Computed values

r2SCAN gives Ca3AuN (Pnma, no. 62) a R at λ = 450 nm of 31 %, a R at λ = 550 nm of 13 %, a R at λ = 633 nm of 18 % and a R at λ = 650 nm of 23 %.
r2SCAN gives Ni5CuB2 (Immm, no. 71) a B NQCC (absolute value) of 0.151 MHz and a highest NQR transition frequency for B of 0.084 MHz.
r2SCAN+U gives BiNiIn2O6 (R3, no. 146) a Drude plasma energy ħΩ_p of 1.14 eV, an rms Fermi velocity ⟨v_F²⟩^(1/2) of 2.00 ×10⁵ m/s, a ρ·λ of 110 ×10⁻¹⁶ Ω m², a smallest principal plasma frequency of 1.07 eV, a highest plasma frequency ωp in any direction of 1.27 eV and a resistivity–mean free path product along the best axis of 79.9 ×10⁻¹⁶ Ω m².
r2SCAN+rVV10 predicts that PtTe4Cl (C2/m) has an enthalpy of formation of -0.32 eV atom⁻¹.
r2SCAN+U shifted to the HSE06 gap gives CaNiO3 (P63/mmc, no. 194) a long-wavelength index of refraction of 2.47, an optical permittivity ε_opt of 6.11, a refractive index at a wavelength of 589 nm of 2.68, a long-wavelength Δn of 0.241, a birefringence at a wavelength of 589 nm of 0.284 and an Abbe number of 8.5.
HSE06 gives Tl5I3Br2 (C2/m, no. 12) a calculated band gap of 2.59 eV.
r2SCAN gives monoclinic Rb2KInF6 a wavenumber of the most intense infrared band of 444 cm-1, a highest infrared intensity among the vibrational modes of 233 km/mol, a total infrared intensity of 1572 km/mol and a highest longitudinal-optic (LO) polar mode frequency of 489 cm-1.
r2SCAN gives Cr2NiB2 (Immm) a ΔE_hull of 7 meV/atom, a cohesive energy of 5.15 eV atom⁻¹ and a mass density of 6.74 g/cm^3.